DFT results

Mg$_{3}$Cd$_{3}$S$_{4}$Te$_{2}$ (P3m1); HSE06 hybrid DFT; calculated maximum gap around the Fermi energy: 0.875 eV; calculated electronic gap between occupied and empty levels: 0.875 eV
RbKAuSb (Ama2, No. 40), neutral Rb antisite on the K site, 32-atom cell; HSE06 hybrid DFT; calculated maximum gap around the Fermi energy: 1.598 eV; calculated electronic gap between occupied and empty levels: 1.598 eV
In6P5As (Pmm2), Zn substituting for In (site 4 of 4), 1 in 12; r2SCAN meta-GGA; calculated maximum gap around the Fermi energy: 0.799 eV; calculated electronic gap between occupied and empty levels: 0.000 eV
Pb$_{3}$TeO$_{4}$I$_{2}$ (C2), neutral vacancy on the O sublattice (V$_\text{O}$), 30-atom supercell; r2SCAN-L; calculated maximum gap around the Fermi energy: 1.424 eV; calculated electronic gap between occupied and empty levels: 1.424 eV